Computed values

According to r2SCAN meta-GGA, SmPd₂Ga₂ (I4/mmm, No. 139) has a cell volume V of 186.1 Å³ and a number of atoms in the cell of 10. According to r2SCAN meta-GGA, orthorhombic LaNi$_3$Cu$_2$Ge$_3$ (Cmcm, #63) has a cell volume V of 552.2 Å³ and a number of formula units Z of 4. According to r²SCAN-L, rhombohedral Y$_2$TeH$_4$ (R$\bar{3}$m, #166) has a cell volume V (hexagonal axes) of 287.7 Å³ and a number of formula units Z of 3. At the HSE06 hybrid DFT level, zinc-blende CdO shows a cell volume V of 130.7 Å³ and a number of formula units Z of 4. At the r2SCAN meta-GGA level, ZnSnCl6 (P-3) shows a cell volume V of 591.0 Å³ and a number of atoms in the cell of 24. At the r2SCAN meta-GGA level, LiPO3 (P4122) shows a cell volume V of 267.2 Å³ and a number of atoms in the cell of 20. At the DFT-LDA level, cubic AgCu$_2$Sb (F$\bar{4}$3m, #216) shows a cell volume V (Z = 4) of 250.9 Å³. At the r2SCAN meta-GGA level, orthorhombic YIrSb (Pnma, #62) shows a cell volume V (Z = 4) of 254.6 Å³ and a volume per atom of 21.22 Å³. According to r2SCAN meta-GGA, antifluorite Na$_2$S (Fm$\bar{3}$m, #225) has a cell volume V (Z = 4) of 275.9 Å³. At the r²SCAN+rVV10 level, trigonal IrPCl$_2$ (P3m1, #156) shows a cell volume V of 80.12 Å³ and a number of formula units Z of 1. At the r²SCAN+rVV10 level, monoclinic Rb$_2$CN$_2$ (C2/m, #12) shows a cell volume V (Z = 2) of 201.1 Å³. At the EAM (force field) level, hexagonal PtAg$_3$ (P6$_3$/mmc, #194) shows a cell volume V (8 atoms) of 128.6 Å³. According to optB88-vdW, LuMoO4F (P-1) has a cell volume V (14 atoms) of 219.1 Å³. At the r2SCAN meta-GGA level, hexagonal La$_3$Mg$_3$Ni$_2$Al (P$\bar{6}$2m, #189) shows a cell volume V (Z = 1) of 210.9 Å³ and a volume per atom of 23.43 Å³. According to r²SCAN0, cubic Cs$_2$LiYF$_6$ (Fm$\bar{3}$m, #225) has a cell volume V of 673.6 Å³ and a number of formula units Z of 4. At the SevenNet-0 (machine-learned potential) level, trigonal AgNiSn$_2$ (P$\bar{3}$m1, #164) shows a cell volume V of 81.95 Å³ and a number of formula units Z of 1. According to r2SCAN meta-GGA, MgCuP (P4/nmm) has a cell volume V of 89.79 Å³ and a number of atoms in the cell of 6. According to r2SCAN meta-GGA, GdMn6Ge6 (P6/mmm) has a cell volume V (13 atoms) of 189.5 Å³. At the r2SCAN meta-GGA level, tetragonal Mg$_2$CdHgTe$_4$ (I$\bar{4}$, #82) shows a cell volume V of 552.4 Å³, a number of formula units Z of 2 and a volume per atom of 34.52 Å³. At the r2SCAN meta-GGA level, Sr3Bi2O (Cmcm) shows a cell volume V of 746.6 Å³ and a number of atoms in the cell of 24. According to mBEEF, MoPt2Ni2 (C2/m) has a cell volume V of 129.9 Å³ and a number of atoms in the cell of 10. At the rev-vdW-DF2 level, orthorhombic Au$_6$SnSb (Pmm2, #25) shows a cell volume V (Z = 1) of 162.5 Å³. At the r²SCAN+rVV10 level, Sc2OsSn (Fm-3m) shows a cell volume V of 299.0 Å³ and a number of formula units Z of 4. According to DFT (PBEsol), tetragonal CuZrF$_6$ (I4/m, #87) has a cell volume V (Z = 2) of 256.6 Å³. According to r²SCAN+rVV10, triclinic PbOsF$_7$ (P$\bar{1}$, #2) has a cell volume V of 239.8 Å³ and a number of formula units Z of 2. According to r²SCAN+U, Sr2LaCoO5 (C2) has a cell volume V (Z = 4) of 501.8 Å³. According to r2SCAN meta-GGA, orthorhombic Rb$_4$Tl$_2$PbHg$_8$CdS$_{16}$ (F222, #22) has a cell volume V of 3775 Å³ and a number of formula units Z of 4. At the BEEF-vdW level, monoclinic TaVPd$_{10}$ (C2/m, #12) shows a cell volume V of 374.5 Å³ and a number of formula units Z of 2. At the r2SCAN meta-GGA level, hexagonal TiGe (P6$_3$/mmc, #194) shows a cell volume V (Z = 2) of 71.63 Å³. According to EAM (force field), CoPt2Pd2 (I4/mmm) has a cell volume V (Z = 2) of 139.6 Å³. According to r²SCAN+SOC, monoclinic CsVCl$_6$ (C2/m, #12) has a cell volume V (Z = 2) of 496.5 Å³. At the r2SCAN meta-GGA level, trigonal K$_4$Li$_3$As$_7$Te$_7$O$_{42}$ (P3, #143) shows a cell volume V of 903.4 Å³ and a number of formula units Z of 1.